Simulation summary

hexagonal Li$_3$Ga (space group P6$_3$/mmc, #194); r2SCAN meta-GGA; hyperbolic window width ΔE: 0.00 eV; chroma C*: 1; L* value: 91; a* (CIE 1976 L*a*b*): -1; b* value: 1; lowest principal plasma energy: 5.50 eV
tetragonal BaPd$_2$Sb$_2$ (space group I4/mmm, #139); r²SCAN+rVV10; hyperbolic window width ΔE: 0.00 eV; chroma C*: 8; L* value: 75; a* (CIE 1976 L*a*b*): -4; b* value: 6; lowest principal plasma energy: 4.53 eV
Li2ZnGa (space group P63/mmc); r²SCAN+rVV10; hyperbolic window width ΔE: 0.21 eV; chroma C*: 11; L* value: 74; a* (CIE 1976 L*a*b*): -7; b* value: 8; lowest principal plasma energy: 4.63 eV
tetragonal MgHgIn (space group P4mm, #99); r2SCAN meta-GGA; hyperbolic window width ΔE: 0.00 eV; chroma C*: 1; L* value: 95; a* (CIE 1976 L*a*b*): -1; b* value: -1; lowest principal plasma energy: 7.26 eV
trigonal Pt$_2$Ga$_3$ (space group P-3m1, #164); r2SCAN meta-GGA; hyperbolic window width ΔE: 0.00 eV; chroma C*: 4; L* value: 76; a* (CIE 1976 L*a*b*): -4; b* value: -1; lowest principal plasma energy: 4.09 eV
orthorhombic ScAlSi (space group Cmcm, #63); r2SCAN meta-GGA; hyperbolic window width ΔE: 0.00 eV; chroma C*: 4; L* value: 79; a* (CIE 1976 L*a*b*): -1; b* value: 3; lowest principal plasma energy: 3.18 eV
NbSe2 (space group Fd-3m); r2SCAN meta-GGA; hyperbolic window width ΔE: 0.00 eV; chroma C*: 14; L* value: 55; a* (CIE 1976 L*a*b*): 14; b* value: 0.00; lowest principal plasma energy: 3.24 eV
ZrBCl (space group P-3m1); r2SCAN meta-GGA; hyperbolic window width ΔE: 0.51 eV; chroma C*: 3; L* value: 64; a* (CIE 1976 L*a*b*): -2; b* value: 2; lowest principal plasma energy: 0.43 eV
hexagonal ScZnSi (space group P-6m2, #187); r²SCAN+rVV10; hyperbolic window width ΔE: 0.00 eV; chroma C*: 1; L* value: 75; a* (CIE 1976 L*a*b*): 0.00; b* value: 1; lowest principal plasma energy: 4.19 eV
cubic CaPd$_3$B (space group Pm-3m, #221); r2SCAN meta-GGA; hyperbolic window width ΔE: 0.00 eV; chroma C*: 6; L* value: 82; a* (CIE 1976 L*a*b*): -3; b* value: 5; lowest principal plasma energy: 3.98 eV
NbRhB (space group Pnma); r2SCAN meta-GGA; hyperbolic window width ΔE: 0.00 eV; chroma C*: 4; L* value: 80; a* (CIE 1976 L*a*b*): 0.00; b* value: 4; lowest principal plasma energy: 3.20 eV
hexagonal HgIn$_2$TaSe$_2$ (space group P-6m2, #187); r²SCAN+rVV10; hyperbolic window width ΔE: 0.27 eV; chroma C*: 6; L* value: 81; a* (CIE 1976 L*a*b*): 0.00; b* value: 6; lowest principal plasma energy: 2.11 eV
trigonal NaBaCu$_2$As$_2$ (space group P-3m1, #164); r²SCAN+rVV10; hyperbolic window width ΔE: 0.45 eV; chroma C*: 18; L* value: 63; a* (CIE 1976 L*a*b*): 9; b* value: 16; lowest principal plasma energy: 1.03 eV
orthorhombic Y$_2$Ru$_2$Ge (space group Immm, #71); r2SCAN meta-GGA; hyperbolic window width ΔE: 0.00 eV; chroma C*: 2; L* value: 75; a* (CIE 1976 L*a*b*): 2; b* value: -1; lowest principal plasma energy: 2.39 eV
Heusler YPd2Pb (space group Fm-3m); r2SCAN meta-GGA; hyperbolic window width ΔE: 0.00 eV; chroma C*: 28; L* value: 77; a* (CIE 1976 L*a*b*): 9; b* value: 26; lowest principal plasma energy: 5.07 eV
tetragonal Mg$_2$Ru$_2$Ge (space group P4/mbm, #127); r2SCAN meta-GGA; hyperbolic window width ΔE: 0.25 eV; chroma C*: 14; L* value: 78; a* (CIE 1976 L*a*b*): 1; b* value: 14; lowest principal plasma energy: 2.99 eV